First-principles data

Formula	Symmetry	System	Method	Remark	Result
BiSeI	Pnma, #62	electrons	r²SCAN + SOC	The undoped crystal's own electrons and holes change the coefficient by 10 μV/K or more up to 10¹⁸ per cm³ at 900 K, and the second set's often at heavier doping and lower temperature too. Those values hang on the gap, and on giving electrons and holes the same relaxation time. r2SCAN usually makes a gap too narrow. HSE06 gives these bands a gap of 1.39 eV	thermopower at 600 K for a doping level of 1e+18 cm⁻³ -632 μV/K; thermopower at 600 K for a doping level of 1e+19 cm⁻³ -434 μV/K; thermopower at 600 K for a doping level of 1e+20 cm⁻³ -235 μV/K; thermopower at 600 K for a doping level of 1e+21 cm⁻³ -48 μV/K
LaMnRuP$_{2}$	I$\bar{4}$m2, #119	-	DFT-r2SCAN	-	V/N 17.7 Å³/atom
Ag23Hg(AsO4)7(SO4)	C2	-	DFT-HSE06	-	V/N 15.1 Å³/atom
CaZnSi	P63/mmc	electrons	r²SCAN + SOC	The undoped crystal's own electrons and holes change the coefficient by 10 μV/K or more up to 10²¹ per cm³ at 300 K, up to 10²¹ at 600 K and up to 10²¹ at 900 K, and the second set's often at heavier doping and lower temperature too. Those values hang on the overlap, and on giving electrons and holes the same relaxation time. r2SCAN can close a real gap. HSE06 gives these bands no gap	maximum S²σ/τ at 300 K 11 ×10¹⁰ W/(m K² s); maximum S²σ/τ at 600 K 34 ×10¹⁰ W/(m K² s); maximum S²σ/τ at 900 K 46 ×10¹⁰ W/(m K² s)